r2SCAN run on Al₄RhMg (No. 51) finished: elastic stiffness C44 = 49.2 GPa, elastic stiffness C55 = 56.2 GPa, elastic stiffness C66 = 68.8 GPa
r2SCAN run on Pt₂Ni₂Mo (No. 12) finished: elastic stiffness C46 = -11.6 GPa
r2SCAN+rVV10 run on In₂MnSe₃S (No. 1) finished: elastic stiffness C45 = 0.0 GPa, elastic stiffness C46 = -0.1 GPa, elastic stiffness C56 = 0.2 GPa
r2SCAN run on Sm₂Te₄O₁₁ (No. 15) finished: elastic stiffness C46 = -11.1 GPa